- YNi2B (P6222): DFT-r2SCAN E_hull 13 meV/atom, atomisation energy per atom 5.41 eV atom⁻¹, Fermi-level density of states 0.28 per eV per atom, bare linear specific-heat coefficient γ_b 2.64 mJ/(mol K²), ρ 6.73 g/cc
- La4Pt9Al24 (P-1): DFT-r2SCAN E_hull 0.0 meV/atom, atomisation energy per atom 5.10 eV atom⁻¹, Fermi-level density of states 0.20 per eV per atom, bare linear specific-heat coefficient γ_b 17.4 mJ/(mol K²), ρ 7.53 g/cc, ΔH_f (incl. SOC) -0.965 eV atom⁻¹
- Ca4Pt4Ge3 (C2/c): DFT-r2SCAN E_hull 0.0 meV/atom, atomisation energy per atom 4.90 eV atom⁻¹, Fermi-level density of states 0.28 per eV per atom, bare linear specific-heat coefficient γ_b 7.4 mJ/(mol K²), ρ 8.53 g/cc, ΔH_f (incl. SOC) -0.998 eV atom⁻¹
- YMg6Ag6 (Immm): DFT-r2SCAN E_hull 60 meV/atom, atomisation energy per atom 2.60 eV atom⁻¹, Fermi-level density of states 0.44 per eV per atom, bare linear specific-heat coefficient γ_b 13.5 mJ/(mol K²), ρ 5.67 g/cc
- Rh2AuAl8 (C2/m): DFT-r2SCAN E_hull 112 meV/atom, atomisation energy per atom 4.44 eV atom⁻¹, Fermi-level density of states 0.18 per eV per atom, bare linear specific-heat coefficient γ_b 4.7 mJ/(mol K²), ρ 6.08 g/cc, ΔH_f (incl. SOC) -0.536 eV atom⁻¹
- Y2VRu5Si2 (P4/mbm): DFT-r2SCAN E_hull 8 meV/atom, atomisation energy per atom 6.01 eV atom⁻¹, Fermi-level density of states 0.32 per eV per atom, bare linear specific-heat coefficient γ_b 7.4 mJ/(mol K²), ρ 8.40 g/cc
- Pr2Nd2NBr2Cl3 (C2/m): r2SCAN+rVV10 E_hull 4 meV/atom, Fermi-level density of states 0.04 per eV per atom, bare linear specific-heat coefficient γ_b 1.0 mJ/(mol K²), ρ 5.42 g/cc
- Zr2FePt9 (P4/mmm): DFT-r2SCAN E_hull 3 meV/atom, atomisation energy per atom 6.44 eV atom⁻¹, Fermi-level density of states 0.35 per eV per atom, bare linear specific-heat coefficient γ_b 9.7 mJ/(mol K²), ρ 17.53 g/cc, ΔH_f (incl. SOC) -0.814 eV atom⁻¹
- Y2RhIn3 (Pmm2): DFT-r2SCAN E_hull 114 meV/atom, atomisation energy per atom 4.12 eV atom⁻¹, Fermi-level density of states 0.51 per eV per atom, bare linear specific-heat coefficient γ_b 7.20 mJ/(mol K²), ρ 7.24 g/cc
- Fe2Ir3 (R-3m): DFT-r2SCAN E_hull 88 meV/atom, atomisation energy per atom 6.22 eV atom⁻¹, Fermi-level density of states 0.88 per eV per atom, bare linear specific-heat coefficient γ_b 10.40 mJ/(mol K²), ρ 16.92 g/cc, ΔH_f (incl. SOC) -0.085 eV atom⁻¹
- Ti3Mo2Ir (Cmmm): DFT-r2SCAN E_hull 49 meV/atom, atomisation energy per atom 5.86 eV atom⁻¹, Fermi-level density of states 0.84 per eV per atom, bare linear specific-heat coefficient γ_b 11.88 mJ/(mol K²), ρ 9.55 g/cc, ΔH_f (incl. SOC) -0.449 eV atom⁻¹
- Nb2Te3S (P3m1): r2SCAN+rVV10 E_hull 61 meV/atom, atomisation energy per atom 4.71 eV atom⁻¹, Fermi-level density of states 0.48 per eV per atom, bare linear specific-heat coefficient γ_b 6.78 mJ/(mol K²), ρ 6.49 g/cc, ΔH_f (incl. SOC) -0.686 eV atom⁻¹
- TiTaCrIr (F-43m): DFT-r2SCAN E_hull 55 meV/atom, atomisation energy per atom 6.30 eV atom⁻¹, Fermi-level density of states 0.22 per eV per atom, bare linear specific-heat coefficient γ_b 2.12 mJ/(mol K²), ρ 13.27 g/cc, ΔH_f (incl. SOC) -0.505 eV atom⁻¹
- CuPdAsO6 (P-31c): DFT-r2SCAN E_hull 81 meV/atom, atomisation energy per atom 3.85 eV atom⁻¹, Fermi-level density of states 0.30 per eV per atom, bare linear specific-heat coefficient γ_b 6.39 mJ/(mol K²), ρ 6.32 g/cc
- Ba6Rh2PtAu (R3): DFT-r2SCAN E_hull 68 meV/atom, atomisation energy per atom 3.64 eV atom⁻¹, Fermi-level density of states 0.68 per eV per atom, bare linear specific-heat coefficient γ_b 16.0 mJ/(mol K²), ρ 6.10 g/cc, ΔH_f (incl. SOC) -0.397 eV atom⁻¹
- SrMg6Ga2 (P4/mmm): DFT-r2SCAN E_hull 3 meV/atom, atomisation energy per atom 2.18 eV atom⁻¹, Fermi-level density of states 0.35 per eV per atom, bare linear specific-heat coefficient γ_b 7.38 mJ/(mol K²), ρ 2.93 g/cc
- BaAsSe3 (Pna21): r2SCAN+rVV10 E_hull 95 meV/atom, atomisation energy per atom 3.68 eV atom⁻¹, Fermi-level density of states 0.23 per eV per atom, bare linear specific-heat coefficient γ_b 2.65 mJ/(mol K²), ρ 5.05 g/cc
- Cu2MnTe3 (P21/m): r2SCAN+rVV10 E_hull 15 meV/atom, atomisation energy per atom 3.44 eV atom⁻¹, Fermi-level density of states 0.37 per eV per atom, bare linear specific-heat coefficient γ_b 5.28 mJ/(mol K²), ρ 6.67 g/cc, ΔH_f (incl. SOC) -0.232 eV atom⁻¹
- V2Co2Pd (P4/mbm): DFT-r2SCAN E_hull 91 meV/atom, atomisation energy per atom 4.68 eV atom⁻¹, Fermi-level density of states 0.67 per eV per atom, bare linear specific-heat coefficient γ_b 7.85 mJ/(mol K²), ρ 8.83 g/cc
- ZrPd12Sn3 (P4/mmm): DFT-r2SCAN E_hull 0.0 meV/atom, atomisation energy per atom 4.63 eV atom⁻¹, Fermi-level density of states 0.24 per eV per atom, bare linear specific-heat coefficient γ_b 9.1 mJ/(mol K²), ρ 11.18 g/cc, ΔH_f (incl. SOC) -0.587 eV atom⁻¹
- MgTaRh2 (P4/mmm): DFT-r2SCAN E_hull 32 meV/atom, atomisation energy per atom 5.73 eV atom⁻¹, Fermi-level density of states 0.70 per eV per atom, bare linear specific-heat coefficient γ_b 6.56 mJ/(mol K²), ρ 10.92 g/cc, ΔH_f (incl. SOC) -0.601 eV atom⁻¹
- Mg3Ag3Zn2Ga (P-62m): DFT-r2SCAN E_hull 76 meV/atom, atomisation energy per atom 2.26 eV atom⁻¹, Fermi-level density of states 0.27 per eV per atom, bare linear specific-heat coefficient γ_b 5.85 mJ/(mol K²), ρ 6.45 g/cc
- Mg2NiIr (Fm-3m): DFT-r2SCAN E_hull 62 meV/atom, atomisation energy per atom 4.05 eV atom⁻¹, Fermi-level density of states 0.40 per eV per atom, bare linear specific-heat coefficient γ_b 3.80 mJ/(mol K²), ρ 8.75 g/cc, ΔH_f (incl. SOC) -0.236 eV atom⁻¹
- Sc3ZrRu4 (R-3m): DFT-r2SCAN E_hull 0.0 meV/atom, atomisation energy per atom 6.01 eV atom⁻¹, Fermi-level density of states 0.59 per eV per atom, bare linear specific-heat coefficient γ_b 11.12 mJ/(mol K²), ρ 7.93 g/cc